Crystal  Space group  Case  experimental value  Theory  Remark  Result
Ca2PtSnO6  P21/c  Sn vacancy  -  HSE06 hybrid DFT  further charges may be stable  (3-/2-) triple acceptor level above the valence band 0.91 eV; (3-/2-) triple acceptor level below the conduction band 1.84 eV; (4-/3-) transition level above the valence band 1.29 eV; (4-/3-) transition level below the conduction band 1.46 eV
amorphous silicon-oxygen (33.3 at.% Si and 66.7 at.% O)  -  Oᵢ center, mean over sites  -  HSE06 hybrid DFT  this method failed its lab check; a learned potential made the glass; HSE06 spreads holes too much in silica  (2-/0) transition level above the valence band 4.37 eV; (2-/0) transition level below the conduction band 3.12 eV
Ag₂CdSiTe₄  I4̄2m, no. 121  In_Cd center  -  HSE06 hybrid DFT  -  (0/+) donor level above the valence band 1.07 eV; (0/+) donor level below the conduction band 0.04 eV
BiMgO₅V  P2₁/c, no. 14  Al_Mg center  -  HSE06 hybrid DFT  further charges may be stable  (0/+) donor level above the valence band 3.20 eV; (0/+) donor level below the conduction band 1.20 eV
cubic In₂O₃  -  C_O-V_O  -  HSE06 hybrid DFT  C_O–v_O(+6) may not be converged; the host may rearrange around C_O–v_O(+4)  (4+/6+) transition level above the valence band 1.50 eV; (4+/6+) transition level below the conduction band 1.10 eV
chalcopyrite MgSnAs2  I-42d  As on Sn's site  -  HSE06 hybrid DFT  -  (0/+) donor level above the valence band 1.04 eV; (0/+) donor level below the conduction band 0.26 eV
beta-Li₃O₄P  -  V_O center, site 2a at 0 0.82 0.83  -  DD-RSH-CAM  further charges may be stable  (+/2+) double donor level above the valence band 4.77 eV; (+/2+) double donor level below the conduction band 6.17 eV; (0/+) donor level above the valence band 4.84 eV; (0/+) donor level below the conduction band 6.10 eV
open-framework Si (Si24)  Cmcm, no. 63  As_Si center, site 8f at 0 0.24 0.05  Si (Fd-3m): defect level below the conduction band = 0.054 eV (for As, donor, shallow), defect level below the conduction band = 0.054 eV (for As, shallow donor)  r2SCAN with HSE06 band edges  further charges may be stable  (0/+) donor level above the valence band 1.00 eV; (0/+) donor level below the conduction band 0.03 eV